Calculated properties

[r2SCAN+rVV10] C14H9ClN4O2 (P2_1): volume of the unit cell = 633.6 Å³, number of atoms in the cell = 60
[r2SCAN] Ti4Ta4CrMo (P-1): volume of the unit cell = 166.6 Å³, number of atoms in the cell = 10
[PBEsol] manganese sulfide MnS2 (Pa-3): volume of the unit cell = 161.0 Å³, number of atoms in the cell = 12
[rev-vdW-DF2] bismuth titanium oxide Bi12TiO20 (I23): volume of the unit cell (66 atoms) = 1067 Å³
[r2SCAN+D4] As3Se4 (C2/m): volume of the unit cell = 325.6 Å³, number of atoms in the cell = 14, volume per atom = 23.26 Å³
[r2SCAN+rVV10] cesium barium calcium iodide Cs3BaCa2I9 (P-3m1): volume of the unit cell = 747.8 Å³, number of atoms in the cell = 15
[GFN1-xTB (tight binding)] C1 Si1 (Amm2): volume of the unit cell = 183.0 Å³, number of atoms in the cell = 16
[r2SCAN] hafnium vanadium germanide HfVGe (I4/mmm): volume of the unit cell = 197.2 Å³, number of atoms in the cell = 12